Formula  Symmetry  Functional  Remark  Result
Ba2YCu2InO7  P4/mmm  r2SCAN meta-GGA  -  unit cell volume 184.2 Å³; number of formula units Z 1; volume per atom 14.17 Å³
α-magnesium sulfate  -  r2SCAN meta-GGA  -  conventional cell volume 261.7 Å³; number of formula units Z 4
BaCaV2O7  C2  r2SCAN+D3(BJ)-ATM  -  volume of the conventional unit cell (Z = 2) 353.7 Å³
Fe2Co3Ni4  C2/m  r2SCAN meta-GGA  -  unit cell volume 196.2 Å³; number of atoms in the cell 18; volume per atom 10.90 Å³
InGaSbP  Cm  r2SCAN meta-GGA  -  volume of the unit cell (24 atoms) 648.2 Å³
Be3InPSb2  P-6m2  MACE-MPA-0 (machine-learned potential)  -  volume of the conventional unit cell (Z = 1) 138.8 Å³
Ba2Sb  I4/mmm  DFT (PBEsol)  -  cell volume V (Z = 4) 490.8 Å³
AuInSe2  P-4m2  r2SCAN meta-GGA  -  cell volume V (Z = 1) 110.5 Å³
ordered PtHg0.5Zn0.5  P4/mmm  r2SCAN meta-GGA  -  unit cell volume (4 atoms) 63.44 Å³
CaLaAuGa  F-43m  DFT (PBEsol)  -  cell volume V (Z = 4) 395.1 Å³
Cu(SCN)2  P-1  r2SCAN+rVV10  -  volume of the unit cell 116.4 Å³; number of formula units Z 1
Zr10Ge7  P-31m  r2SCAN meta-GGA  -  unit cell volume (17 atoms) 332.5 Å³; volume per atom 19.56 Å³
Hf2TiC3  P-3m1  DFT (PBEsol)  -  unit-cell volume (Z = 1) 68.80 Å³
La2ScAlO6  P4/mmm  r2SCAN meta-GGA  -  unit cell volume (10 atoms) 120.8 Å³
Cd2GeSiO6  R3  DFT (PBEsol)  -  volume of the conventional unit cell (hexagonal axes) 327.3 Å³; number of atoms in the cell 30; volume per atom 10.91 Å³
ZrRuSi  Pnma  DFT (PBEsol)  -  unit cell volume 189.8 Å³; number of formula units Z 4; volume per atom 15.82 Å³
Pb3SnTi2O9  P4/mmm  DFT (PBE)  -  unit cell volume (15 atoms) 196.4 Å³; volume per atom 13.10 Å³
In3NAs2  I-4m2  r2SCAN meta-GGA  -  unit cell volume 282.0 Å³; number of formula units Z 2
La4SbP2Se  P2/m  r2SCAN meta-GGA  -  cell volume V (8 atoms) 238.6 Å³; volume per atom 29.83 Å³
Ag2ZnTiTe4  I-4  PET-OMat-S (machine-learned potential)  -  unit cell volume (16 atoms) 505.2 Å³
VAu2Ag6  C2/m  DFT (PBEsol)  not the ground state  conventional cell volume 297.2 Å³; number of atoms in the cell 18
Y2ZnFe3  R-3m  HISS  doubtful  unit-cell volume (hexagonal axes) 350.3 Å³; number of formula units Z 3; volume per atom 19.46 Å³
CuCo2CrO4  C2/m  DFT (PBEsol)  -  unit cell volume 159.1 Å³; number of formula units Z 2
MgCd2Ni2O5  Cm  r2SCAN meta-GGA  -  cell volume (Z = 2) 246.2 Å³
SrScIn  P4/nmm  r2SCAN meta-GGA  -  volume of the unit cell 194.2 Å³; number of atoms in the cell 6; volume per atom 32.37 Å³
Cd2MgSe3  Imm2  r2SCAN meta-GGA  -  unit cell volume (Z = 2) 335.3 Å³
Ga2Al2BAs5  R3m  PET-OMat-S (machine-learned potential)  -  cell volume V (hexagonal axes) 651.9 Å³; number of formula units Z 3; volume per atom 21.73 Å³
rocksalt silver chloride  Fm-3m  DFT (PBE)  -  unit-cell volume (Z = 4) 176.1 Å³; volume per atom 22.01 Å³
Ti2AlN MAX phase  -  revTPSS  -  volume of the conventional unit cell (8 atoms) 104.1 Å³
Os5Ir  Amm2  DFT (PBEsol)  -  volume of the conventional unit cell (Z = 2) 166.9 Å³; volume per atom 13.91 Å³
ScNbO4 (scandium niobate)  P-421m  r2SCAN meta-GGA  -  unit cell volume (12 atoms) 142.3 Å³
ordered PdSe0.75S1.25  R3  DFT (PBE)  -  conventional cell volume (hexagonal axes, 36 atoms) 673.8 Å³; volume per atom 18.72 Å³